DFT results

According to r2SCAN+rVV10, Sr₂CaBiN [P4/mmm] (at a temperature of 300 K) has a median mean free path Λ of thermal energy carriers of 6.8 nm, a median velocity of the phonons responsible for heat conduction of 2.0 km/s and a τ_median of heat-conducting phonons of 5.5 ps.

At the r²SCAN level, Ba₄InTaO₈ [Cmmm] (at a temperature of 600 K) shows a median mean free path Λ of thermal energy carriers of 9.3 nm, a median velocity of the phonons responsible for heat conduction of 2.5 km/s and a τ_median of heat-conducting phonons of 3.7 ps.